First-principles data

crystal & space group & case & functional & lowest ω_opt(Γ) (< 0 if imaginary) [cm⁻¹] \\
\hline
barium strontium copper oxide Ba₂SrCu₃O₆ & C2/m, monoclinic & +0.8% biaxial strain in the (100) plane & PET-OMAD-S (machine-learned potential) & 100.6 \\
gallium vanadium oxide GaVO₄ & Pnc2, orthorhombic & - & DFT (PBEsol) & 137.1 \\
zirconium silicide ZrSi₂ & Cmcm, orthorhombic & -1% biaxial strain in the (001) plane & DFT (PBEsol) & 162.8 \\
Y2C electride & R-3m & +1.5% shear strain between [11-20] and [1-100] & hybrid DFT (HSE06) & 127.4 \\
Zr₈Co₂FeNi intermetallic & P422, tetragonal & - & PET-OMat-S (machine-learned potential) & 78.80 \\
Na₂Nb₂Se₃Te & P3m1, trigonal & - & MACE-MPA-0 (machine-learned potential) & 34.15 \\
La2Pt4ZnAg3 & C222 & -1% biaxial strain in the (100) plane & SevenNet-l3i5 (machine-learned potential) & 24.15 \\
GaCl₂I & C2/m, monoclinic & at 1.5 GPa & rVV10 & 28.81 \\
Cd5S3Te2 & Imm2 & - & PET-OMat-S (machine-learned potential) & 30.47 \\
ruthenium aluminum silicide Ru₂AlSi & Fm3̄m, cubic & - & rev-vdW-DF2 & 186.1 \\
Tl2PtBr5Cl & I4mm & - & DFT (PBEsol) & -28.55 \\
HfPtNiCu intermetallic & F4̄3m, cubic & - & PET-OMat-S (machine-learned potential) & 114.1 \\